Ag3TaS4 [P-43m], temperature: 600, carriers: electrons, doping: 19; r2SCAN; n-type power factor anisotropy at 600 K (AMSET, best-axis peak over worst-axis value at the same doping) 1.0; peak dimensionless figure of merit for electron carriers at 600 K with an assumed phonon thermal conductivity κ<sub>ph</sub> 0.27; deformation potential constant E<sub>1</sub> for electrons 2.8 eV; high-frequency dielectric constant used as input to AMSET 4.4; static permittivity entered in the AMSET transport calculation 4.8; effective polar-mode energy E<sub>po</sub> 36 meV